Simulation summary

DFT-r2SCAN gives AgPuO5P (C2/c, monoclinic) a volume magnetization μ0M of 0.39 T.

rVV10 predicts that BiSb3Te4S2 (Pm, monoclinic) has a Voigt–Reuss–Hill shear modulus of 19.75 GPa, a Young's modulus (Voigt–Reuss–Hill average) of 49.71 GPa, a highest Γ-point phonon frequency of the simulation cell of 187.0 1/cm, a ΔE_mix vs. R-3m Bi2Te2S and R-3m Sb2Te2S of 1.194 meV/atom and a ν_VRH of 0.258.

DFT-r2SCAN gives Be2HgBaF8 (C2/m, monoclinic) an electric field gradient Vzz at Ba of -19.2 ×10²¹ V/m², a (Vxx − Vyy)/Vzz at the Ba site of 0.41, a Ba quadrupolar coupling magnitude of 110 MHz, a position of the highest-frequency peak in the barium NQR spectrum of 56.4 MHz, an electric field gradient Vzz at Be of 0.102 ×10²¹ V/m² and a (Vxx − Vyy)/Vzz at the Be site of 0.76.

r2SCAN+U gives a substitutionally disordered alloy of NixMg1−xTa2O6 (x = 0.333) (P4_2/mnm, tetragonal) a mean nearest-neighbour Ni–O distance of 2.09 angstrom and a mean nearest-neighbour Mg–O distance of 2.09 angstrom.